## Zn0.5Cd0.5Te/Zn0.125Mg0.875Te on Zn0.5Cd0.5Te(001)
HSE06+SOC results
band offset CBM(second layer) − CBM(first layer): 0.663 eV
band offset VBM(first layer) − VBM(second layer): 0.621 eV
calculated band gap Eg of the first layer: 1.56 eV
calculated band gap Eg of the second layer: 2.84 eV

## Yb3PbO (Pm-3m), electrons
r2SCAN+SOC results
remark: The undoped crystal's own electrons and holes change the coefficient by 10 μV/K or more up to 10²¹ per cm³ at 300 K, up to 10²¹ at 600 K and up to 10²¹ at 900 K, and the second set's often at heavier doping and lower temperature too. Those values hang on the overlap, and on giving electrons and holes the same relaxation time. r2SCAN can close a real gap
S at carrier concentration 1e+18 cm⁻³ and T = 300 K: -65 uV/K
S at carrier concentration 1e+19 cm⁻³ and T = 300 K: -65 uV/K
S at carrier concentration 1e+20 cm⁻³ and T = 300 K: -64 uV/K
S at carrier concentration 1e+21 cm⁻³ and T = 300 K: -52 uV/K

## GaPr3Te2 (C2/m)
r2SCAN+rVV10 results
ΔEf: -1.40 eV atom⁻¹

## ZnLa5Te4 (I4/m)
r2SCAN+rVV10 results
absorption cross section per unit volume of a small sphere in water from 400 to 700 nm: 20 μm²/μm³
absorption cross section per unit volume of a small sphere in water from 700 to 1350 nm: 13 μm²/μm³

## TiV2O4 (Ama2), (111) surface
r2SCAN+U results
remark: may be polar
surface energy σ: 1.29 J/m^2

## LuFeB4 (Pbam)
r2SCAN meta-GGA results
highest spin moment in any atom-centred sphere: 1.42 Bohr magnetons
average spin splitting in the highest 1 eV of occupied states: 0.045 eV
average spin splitting in the lowest 1 eV of unoccupied states: 0.038 eV
energy of the most stable non-altermagnetic spin configuration with respect to the most stable altermagnetic one: 2.6 meV per magnetic atom

## PrH3 (C2/m)
r2SCAN meta-GGA results
volumetric mass density: 5.76 g/cm^3
observed: PrH3 (fcc, Fm-3m): density = 5.81 g/cm³

## bismuthinite (Bi2S3) (Pnma)
B3LYP results
remark: from a calculation that gave no moduli
c11: 9.4 GPa
c12: 5.1 GPa
c13: 8.4 GPa
c33: 34.1 GPa
c44: 18.7 GPa
c66: -5.2 GPa

## V2InAgO7 (C2)
HSE06 hybrid DFT results
calculated minimum direct band gap: 3.61 eV
volumetric mass density: 4.67 g/cm^3
decomposition energy ΔEd (compound minus competing phases): -9 meV atom⁻¹

## WFeCa2O6 (P-1)
r2SCAN+U results
unsigned on-site spin magnetic moment (Fe, w/ SOC): 3.42 Bohr magnetons

## Ga2CaTe2S2 (R-3m)
G0W0 with spin-orbit coupling results
calculated E_gap: 2.41 eV

## NiPd6Ti (P4/mmm), neutral Ni monovacancy (V_Ni), supercell of 32 atoms
r2SCAN meta-GGA results
remark: doubtful: the cells may be in different spin or electronic states, so their differences needn't come from the stated change
net μ_spin per cell: 4.93 Bohr magnetons

## Ti4AlN3 (P6_3/mmc), at T = 600 K
r2SCAN meta-GGA results
remark: metallic, and in good metals electrons carry most of the heat; by r2SCAN, their part is 16 W/(m K) at 300 K; the lattice part leaves out scattering by electrons, so may be too high
lattice thermal conductivity: 15 W/(m·K)
lattice thermal conductivity κ_pure of isotopically pure material: 15 W/(m·K)
lattice thermal conductivity κL for 100 nm grains: 11 W/(m·K)
lattice thermal diffusivity: 4.3 mm²/s
isochoric heat capacity per unit volume: 3.40 MJ/(m³ K)
heat-capacity-weighted anharmonic linewidth-to-frequency ratio in percent: 1.2

## Sr3BSbO3 (P6_3/mmc), substitutional Ge on the Sb site (Ge_Sb), 1-in-6 replacement
r2SCAN meta-GGA results
substitution energy E_sub: 2.56 eV

## TaTiLaO6 (C2)
r2SCAN meta-GGA results
E_coh (SOC): 7.13 eV atom⁻¹

## AlS (Pnnm)
DFT (PBEsol) results
calculated minimum direct band gap: 1.900 eV